First-principles data

BaMnV2O8 (C2/m, #12)
functional: DFT-HSE06
theoretical band-gap energy: 3.38 eV

Ga2AlAs3 (I-4m2, #119), +1% biaxial strain parallel to (001)
functional: PET-OMAD-S (machine-learned potential)
strain energy: 1.373 meV atom⁻¹
⟨σ∥⟩ (tension positive): 0.956 GPa

SrPb5Te6 (C2/m, #12)
functional: r2SCAN+rVV10
atomic volume: 34.8 Å^3/atom

Nd3Ir (Pnma)
functional: DFT-r2SCAN
atomic volume: 29.8 Å^3/atom